Calculated properties

| Formula | Space group | System | Functional | Remark | Result |
|---|---|---|---|---|---|
| TlScS₂ | P6₃/mmc | hole carriers | r2SCAN + spin-orbit coupling | The undoped crystal's own electrons and holes change the coefficient by 10 μV/K or more up to 10¹⁸ per cm³ at 900 K, and the second set's often at heavier doping and lower temperature too. Those values hang on the gap, and on giving electrons and holes the same relaxation time. r2SCAN usually makes a gap too narrow. HSE06 gives these bands a gap of 1.27 eV | Seebeck coefficient at 600 K and a carrier concentration of 1e+18 cm⁻³ 484 uV/K; Seebeck coefficient at 600 K and a carrier concentration of 1e+19 cm⁻³ 288 uV/K; Seebeck coefficient at 600 K and a carrier concentration of 1e+20 cm⁻³ 116 uV/K |
| Ti₂Ni₂SiGe | P2₁/m | superlattice, 2/2 stacking | hybrid DFT (HSE06) | - | electronic density of states near the Fermi level (within about 0.4 eV) 0.225 states/eV per atom |
| PtPd₆Au | Fm3̄m | - | r2SCAN+SOC | - | electronic density of states near the Fermi level (within about 0.2 eV) 1.465 states/eV per atom |
| MgPdIn4 | I4/mcm | - | isotropic Eliashberg theory in r2SCAN | - | superconducting transition temperature from isotropic Eliashberg theory 0.9 K |
| Zn₂GaPN₄ | I4̄ | (100) facet, film 8.9 angstroms in thickness | DFT (r2SCAN) | - | surface energy per unit area 2.94 J/m^2 |
| Li₂Ta₃Nb₃O₁₆ | C2 | - | mTASK | - | effective mass of electrons 1.65 m_e |
| LaSiTe3 | R-3 | - | r2SCAN+rVV10 | - | mass per unit volume 5.08 g/cm3; formation energy with respect to competing phases 100 meV atom⁻¹; cohesive energy 4.23 eV/atom |
| Bi24Nb2O41 | P222 | - | DFT (PBEsol) | - | magnetic moment 0.00 μB per atom |
| behierite (TaBO₄) | - | (110) facet, terminated by 2 O over TaB | DFT (r2SCAN) | - | outward relaxation of surface O atoms relative to the slab center 0.11 Å |
| SrLaPd₂P₂ | P3̄m1 | - | DFT (r2SCAN) | - | formation energy -1.30 eV/atom |
| a-Hf₀.₇₆La₀.₁₄Al₀.₁O₁.₈₈ | - | - | r2SCAN+rVV10 | a learned potential made the glass | high-frequency dielectric constant 4.22; relative permittivity εr (static) 19.9 |
| CdBeS₂ | Pna2₁ | Cdᵢ defect | r2SCAN with HSE06 band edges | - | emission linewidth at room temperature for hole capture by the +1 charge state 0.42 eV |
| Be2Zn3CdSe3STe2 | P1 | - | hybrid DFT (HSE06) | - | isotropic aggregate VP 4.429 km s⁻¹; speed of sound (shear waves, polycrystal) 2.436 km s⁻¹; Debye characteristic temperature from elastic data 284.2 K |
| La₂CuRhO₆ | P1̄ | - | r2SCAN+U | - | mean Bader effective charge QB of La 2.16 e; mean Bader effective charge QB of Cu 1.24 e; mean Bader effective charge QB of Rh 1.56 e; mean Bader effective charge QB of O -1.18 e |
| KNiUTe₃ | Cmcm | - | r2SCAN+rVV10 | - | formation energy -0.87 eV/atom |
| CsMnSb | P4/nmm | - | r2SCAN + spin-orbit coupling | - | MAE per unit volume 0.67 MJ/m³; MAE 0.42 meV per magnetic atom |